Computed values

We ran r2SCAN meta-GGA on GaPtNiMg (I-4m2) and found that its number of electrons in occupied 3d states per Ni atom is 9.0, its E<sub>F</sub>-referenced center of mass of the occupied Ni 3d partial DOS is -1.86 eV, its number of electrons in occupied 5d states per Pt atom is 9.2, its E<sub>F</sub>-referenced center of mass of the occupied Pt 5d partial DOS is -4.10 eV, its number of electrons in occupied 4s states per Ga atom is 1.3 and its E<sub>F</sub>-referenced center of mass of the occupied Ga 4s partial DOS is -7.56 eV. We ran r2SCAN meta-GGA on Y6AgIn (I4/mmm) and found that its formation energy from the elements is -0.23 eV per atom.